{"compound": "Sr5P8", "space_group": "C2/m", "system": "Se on P's site, site 4i at 0.29 0 0.74, in the growth that favours it most", "method": "r2SCAN+rVV10 with HSE06 band edges", "formation energy with Fermi level at valence band top (charge +1) [eV]": 0.21, "formation energy with Fermi level at valence band top (charge -1) [eV]": 2.57}